Q: What does vdW-DF2 give for cubic TaCu (space group Pm-3m, No. 221)?
A: The unit cell volume is 31.91 Å³ and the number of atoms in the cell is 2.

Task: estimate the RPBE result for orthorhombic Ca2PbO4 (space group Pbam, No. 55).
Answer: unit cell volume 209.3 Å³ and number of formula units Z 2

Q: What does DFT (LDA) give for tetragonal B2PN (space group P-4m2, No. 115)?
A: The unit cell volume is 33.72 Å³ and the number of atoms in the cell is 4.

Task: estimate the DFT (PBEsol) result for TaZrCrMo3 (space group R3m).
Answer: unit cell volume (hexagonal axes, Z = 3) 295.7 Å³

Task: estimate the rVV10 result for Co3CuIn4 (space group P3m1).
Answer: unit cell volume (Z = 1) 151.3 Å³ and volume per atom 18.91 Å³

Task: estimate the hybrid DFT (HSE06) result for trigonal Mg2HgSSe2 (space group P3m1, No. 156).
Answer: unit cell volume (Z = 1) 156.9 Å³ and volume per atom 26.14 Å³

Task: estimate the DFT (r2SCAN) result for cubic ZrRhAgSn (space group F-43m, No. 216).
Answer: unit cell volume 290.0 Å³ and number of formula units Z 4

Task: estimate the DFT (LDA) result for cubic NiI (space group Fm-3m, No. 225).
Answer: unit cell volume 151.5 Å³ and number of formula units Z 4

Task: estimate the PET-MAD-S 1.6 (machine-learned potential) result for La3YSc4Pt8 (space group I4/mmm).
Answer: unit cell volume (Z = 2) 652.4 Å³ and volume per atom 20.39 Å³

Task: estimate the r²SCAN+SOC result for NbTi2Mo3 (space group Amm2).
Answer: unit cell volume (Z = 2) 193.7 Å³ and volume per atom 16.14 Å³

Task: estimate the DFT (r2SCAN) result for rhombohedral Zr3C2Te (space group R-3m, No. 166).
Answer: unit cell volume (hexagonal axes, Z = 6) 591.1 Å³

Q: What does optB88-vdW give for orthorhombic FeCl2 (space group Pnn2, No. 34)?
A: The unit cell volume is 120.9 Å³ and the number of formula units Z is 2.

Task: estimate the DFT (PBEsol) result for rhombohedral BePbAsP (space group R3m, No. 160).
Answer: unit cell volume (hexagonal axes) 262.8 Å³, number of atoms in the cell 12 and volume per atom 21.90 Å³

Task: estimate the DFT (r2SCAN) result for orthorhombic Tl2CuBrF3 (space group Aea2, No. 41).
Answer: unit cell volume 597.0 Å³ and number of formula units Z 4

Task: estimate the r²SCAN+SOC result for hexagonal Ti3C2Ta (space group P63/mmc, No. 194).
Answer: unit cell volume 155.5 Å³ and number of atoms in the cell 12

Task: estimate the MS2 result for antifluorite Mg2Ge (space group Fm-3m).
Answer: unit cell volume (Z = 4) 256.0 Å³

Q: What does DFT (r2SCAN) give for orthorhombic BaSc4GeN3 (space group Cmcm, No. 63)?
A: The unit cell volume is 623.5 Å³ and the number of atoms in the cell is 36.

Task: estimate the DFT (PBEsol) result for cubic CuNiP (space group F-43m, No. 216).
Answer: unit cell volume 147.9 Å³ and number of atoms in the cell 12

Task: estimate the DFT (PBEsol) result for CaTiF6 (space group R-3m).
Answer: unit cell volume (hexagonal axes, 24 atoms) 288.1 Å³ and volume per atom 12.00 Å³

Q: What does SCAN give for tausonite (SrTiO3)?
A: The unit cell volume (Z = 1) is 59.63 Å³ and the volume per atom is 11.93 Å³.

Task: estimate the hybrid DFT (HSE06) result for MgCu2SiOTe3 (space group Cm).
Answer: unit cell volume (16 atoms) 365.2 Å³

Q: What does PET-MAD-S 1.6 (machine-learned potential) give for trigonal Ge2MgSSe2 (space group P-3m1, No. 164)?
A: The unit cell volume is 127.3 Å³ and the number of atoms in the cell is 6.

Task: estimate the hybrid DFT (HSE06) result for orthorhombic Ta2NbWRu2 (space group Cmmm, No. 65).
Answer: unit cell volume (Z = 2) 191.3 Å³

Task: estimate the hybrid DFT (HSE06) result for tetragonal HgAs2 (space group P41212, No. 92).
Answer: unit cell volume (Z = 8) 657.4 Å³ and volume per atom 27.39 Å³